Calculated properties

crystal	symmetry	case	functional	remark	result
IrMgSc	I4mm, tetragonal	-	r²SCAN	-	scandium 3d density of states at the Fermi energy per eV per scandium atom 0.095; iridium 5d density of states at the Fermi energy per eV per iridium atom 0.049
HoTaO4 (holmium orthotantalate)	C2/c, monoclinic	Cl_O, site 8f at 0.16 0.29 0.66	HSE	further charges may be stable; 4f levels left out	(1+/1-) defect level above the top of the valence band 4.49 eV; (1+/1-) defect level below the bottom of the conduction band 1.23 eV